Calculated properties

formula, space group, functional, result
Ti2HfS6, R-3, PET-OMat-S+D3(BJ) (machine-learned potential), "volume of the conventional unit cell (hexagonal axes, 27 atoms) 521.3 Å³"
Ga2InAs3, Imm2, PBEsol, unit cell volume (Z = 2) 292.5 Å³
C2Cl16Si6, P-1, HSE06+D3, volume of the unit cell (Z = 1) 627.6 Å³
TaNbC2, P4/mmm, revPBE, unit cell volume (4 atoms) 45.34 Å³; volume per atom 11.34 Å³
RuLa5Se4, I4/m, PET-OMAD-S (machine-learned potential), volume of the conventional unit cell (20 atoms) 544.1 Å³
antiperovskite SnBa3O, Pm-3m, r2SCAN, cell volume V 163.6 Å³; number of formula units Z 1
InBa2BSe5, P2/m, PBE, volume of the unit cell 577.3 Å³; number of atoms in the cell 18; volume per atom 32.07 Å³
Al2In4N4AsP, Cm, LDA, unit-cell volume (24 atoms) 401.9 Å³; volume per atom 16.75 Å³